DFT results

| Crystal | Space group | Theory | Vibrational Helmholtz free energy at 50 K [meV/atom] | Vibrational Helmholtz free energy at 100 K [meV/atom] | Vibrational Helmholtz free energy at 200 K [meV/atom] | Vibrational Helmholtz free energy at 298 K [meV/atom] | Vibrational Helmholtz free energy at 600 K [meV/atom] | Vibrational Helmholtz free energy at 1000 K [meV/atom] |
|---|---|---|---|---|---|---|---|---|
| Sr2Ag2TeSeF2 | P4mm | r²SCAN | 24 | 18 | -7 | -44 | -199 | -465 |
| K2Cd2O3 | P2_1/c | r²SCAN | 39 | 34 | 16 | -13 | -142 | -371 |